According to DFT (r2SCAN), NbSn intermetallic (#198) has a unit cell volume (Z = 4) of 161.5 Å³ and a volume per atom of 20.19 Å³.

At the HISS level, Ag<sub>3</sub>Ba<sub>3</sub>CaPd<sub>3</sub>Sr<sub>2</sub> (#5) shows a volume of the unit cell (24 atoms) of 760.4 Å³.

At the DFT (r2SCAN) level, AlGa<sub>7</sub>N<sub>2</sub>P<sub>6</sub> (#160) shows a volume of the unit cell (hexagonal axes) of 856.5 Å³ and a number of formula units Z of 3.

At the MACE-MPA-0+D3(BJ) (machine-learned potential) level, As<sub>2</sub>Te (#164) shows a volume of the conventional unit cell of 218.9 Å³ and a number of atoms in the cell of 9.

According to PET-OMat-S (machine-learned potential), Ru<sub>7</sub>Co intermetallic (#225) has a unit cell volume of 429.9 Å³, a number of atoms in the cell of 32 and a volume per atom of 13.43 Å³.

At the r2SCAN+rVV10 level, HfTa4As5 (R3m) shows a unit cell volume (hexagonal axes, 30 atoms) of 530.1 Å³.

According to r2SCAN+U, cubic perovskite F<sub>3</sub>RbV has a cell volume V (Z = 1) of 73.45 Å³ and a volume per atom of 14.69 Å³.

According to DFT (r2SCAN), Nb<sub>2</sub>O<sub>5</sub>Si (#2) has a volume of the conventional unit cell (32 atoms) of 355.5 Å³.

According to vdW-DF-cx, Cd2YAsO6 (R3) has a cell volume V (hexagonal axes) of 368.3 Å³, a number of formula units Z of 3 and a volume per atom of 12.28 Å³.

At the DFT (PBEsol) level, TaP (P-62m) shows a unit cell volume of 105.0 Å³ and a number of atoms in the cell of 6.

At the MACE-MPA-0 (machine-learned potential) level, diamond (carbon) shows a volume of the unit cell of 45.80 Å³ and a number of atoms in the cell of 8.

According to r2SCAN+rVV10, bismuth indium sulfide (Bi<sub>7</sub>InS<sub>12</sub>) (#6) has a conventional cell volume of 494.6 Å³, a number of atoms in the cell of 20 and a volume per atom of 24.73 Å³.

According to PET-OMAD-S (machine-learned potential), CsNaCl2 (Cmcm) has a unit-cell volume of 479.2 Å³ and a number of atoms in the cell of 16.

According to DFT (PBEsol), Cd<sub>2</sub>PbSe<sub>3</sub>SrTe (#6) has a cell volume of 246.8 Å³, a number of atoms in the cell of 8 and a volume per atom of 30.85 Å³.

At the MACE-MPA-0 (machine-learned potential) level, yttrium scandium indium nitride (YScIn<sub>2</sub>N<sub>4</sub>) (#160) shows a unit cell volume (hexagonal axes, Z = 6) of 630.2 Å³.

According to MS2, L12 HfIr<sub>3</sub> has a unit cell volume of 60.01 Å³ and a number of atoms in the cell of 4.

At the DFT (r2SCAN) level, Zr<sub>3</sub>IrNi<sub>2</sub>Zn<sub>3</sub> intermetallic (#189) shows a cell volume V of 142.9 Å³ and a number of atoms in the cell of 9.

According to hybrid DFT (HSE06), Zr<sub>4</sub>MoGa<sub>3</sub> intermetallic (#140) has a unit cell volume (Z = 4) of 598.1 Å³.

At the EAM (force field) level, Ti2Co2Pd (P4/mbm) shows a unit cell volume (10 atoms) of 149.1 Å³ and a volume per atom of 14.91 Å³.

According to DFT (PBEsol), STe<sub>5</sub>Zn<sub>6</sub> (#115) has a cell volume of 316.0 Å³ and a number of formula units Z of 1.

According to Stillinger-Weber (force field), CdZnSeTe (P3m1) has a unit cell volume of 111.3 Å³ and a number of formula units Z of 1.

At the DFT (PBEsol) level, indium gallium phosphide (In<sub>6</sub>GaP<sub>7</sub>) (#160) shows a volume of the conventional unit cell (hexagonal axes, Z = 3) of 1035 Å³ and a volume per atom of 24.63 Å³.

At the DFT (r2SCAN) level, calcium lanthanum germanide (CaLa<sub>3</sub>Ge<sub>2</sub>) (#26) shows a unit-cell volume of 360.6 Å³, a number of formula units Z of 2 and a volume per atom of 30.05 Å³.

According to DFT (r2SCAN), C<sub>2</sub>SiTi<sub>2</sub>V<sub>2</sub> (#12) has a cell volume of 185.7 Å³ and a number of formula units Z of 2.